r²SCAN+rVV10 gives Hg2 Se6 Tl3 U1 [C2/m] a mean Bader charge (Tl) of 0.57 e, a mean Bader charge (Hg) of 0.44 e, a mean Bader charge (U) of 1.98 e and a mean Bader charge (Se) of -0.76 e.
DFT-r2SCAN predicts that F4 H2 K2 Si1 [C2/m] has a mean Bader charge (K) of 0.90 e, a mean Bader charge (Si) of 3.22 e, a mean Bader charge (H) of -0.72 e and a mean Bader charge (F) of -0.89 e.
DFT-r2SCAN gives Cu2 In1 Pt3 [Cmmm] a mean Bader charge (Pt) of -0.57 e, a mean Bader charge (Cu) of 0.37 e and a mean Bader charge (In) of 0.96 e.
DFT-r2SCAN gives Ag1 Ca1 Si1 [P-6m2] a mean Bader charge (Ca) of 1.39 e, a mean Bader charge (Ag) of -0.64 e and a mean Bader charge (Si) of -0.75 e.
DFT-r2SCAN gives La1 Lu1 O2 [R-3m] a mean Bader charge (La) of 0.93 e, a mean Bader charge (Lu) of 2.03 e and a mean Bader charge (O) of -1.48 e.
DFT-r2SCAN predicts that Ag1 Ga1 In5 [C2/c] has a mean Bader charge (Ag) of -0.47 e, a mean Bader charge (In) of 0.14 e and a mean Bader charge (Ga) of -0.22 e.
DFT-r2SCAN gives Cu1 In1 La2 S5 [Cmc2_1] a mean Bader charge (La) of 1.91 e, a mean Bader charge (Cu) of 0.49 e, a mean Bader charge (In) of 1.41 e and a mean Bader charge (S) of -1.14 e.
DFT-r2SCAN gives F6 Pb1 Rb3 [P2_1/c] a mean Bader charge (Rb) of 0.91 e, a mean Bader charge (Pb) of 1.96 e and a mean Bader charge (F) of -0.78 e.
r²SCAN+rVV10 predicts that La2 Mg1 N1 [Imma] has a mean Bader charge (La) of 1.27 e, a mean Bader charge (Mg) of -0.74 e and a mean Bader charge (N) of -1.80 e.
DFT-r2SCAN gives B1 S3 Se4 Y8 [R-3m] a mean Bader charge (Y) of 1.73 e, a mean Bader charge (B) of -2.57 e, a mean Bader charge (Se) of -1.53 e and a mean Bader charge (S) of -1.72 e.
DFT-r2SCAN predicts that F5 Ra1 Y1 [C2/c] has a mean Bader charge (Ra) of 1.78 e, a mean Bader charge (Y) of 2.41 e and a mean Bader charge (F) of -0.84 e.
DFT-r2SCAN predicts that Al1 Cu2 La2 Mg3 [Cm] has a mean Bader charge (La) of 1.08 e, a mean Bader charge (Mg) of 1.02 e, a mean Bader charge (Cu) of -2.38 e and a mean Bader charge (Al) of -0.45 e.
DFT-r2SCAN gives Au8 Mn1 [I4/mmm] a mean Bader charge (Mn) of 1.12 e and a mean Bader charge (Au) of -0.14 e.
r²SCAN+U predicts that Ca2 Cr1 Hf1 O6 [P2_1/c] has a mean Bader charge (Ca) of 1.60 e, a mean Bader charge (Cr) of 2.12 e, a mean Bader charge (Hf) of 2.64 e and a mean Bader charge (O) of -1.33 e.
DFT-r2SCAN gives Ga2 Ti1 Zn1 [P4/mmm] a mean Bader charge (Ti) of 1.19 e, a mean Bader charge (Zn) of -0.27 e and a mean Bader charge (Ga) of -0.46 e.
r²SCAN+rVV10 gives ordered BiSeI0.5Br0.5 [P3m1] a mean Bader charge (Bi) of 1.17 e, a mean Bader charge (Se) of -0.67 e, a mean Bader charge (I) of -0.44 e and a mean Bader charge (Br) of -0.56 e.